First-principles data

AgSn2Te3 (space group P-3m1) by r2SCAN → net magnetic moment 0.00 μB/formula unit
Ca3Mn2Ga2 (space group #57) by PBE (remark: another spin order may be lower) → total spin moment 6.6 μB per formula unit
RuGaAl (space group #43) by HSE06 → total magnetic moment per formula unit 0.00 μB
WI2F6 (space group Fmmm) by optB86b-vdW → magnetic moment per formula unit 0.00 μB
Hf6FeZn5 (space group #71) by r2SCAN → net moment 0.30 μB per formula unit
HfMnSb (space group #216) by r2SCAN → magnetic moment 1.99 μB/formula unit
Ni6Co3S8 (space group R-3m) by PBE → net magnetic moment 1.20 μB per formula unit
MgEu (space group Pm-3m) by PW91 (remark: other calculations of this phase find no net moment) → magnetic moment per formula unit 7.16 μB
kagome Fe3Sn2 (space group R-3m) by revPBE+D3 → total spin moment per formula unit 6.13 μB
MnNi10 (space group C2/m) by r2SCAN (remark: another spin order may be lower) → magnetic moment per formula unit 10.32 μB
NiC4Bi2 (space group #11) by r2SCAN+rVV10 → net magnetic moment 0.00 μB per formula unit
HfWTi2O8 (space group #44) by PBEsol (remark: another spin order may be lower) → total magnetic moment 1.55 μB per formula unit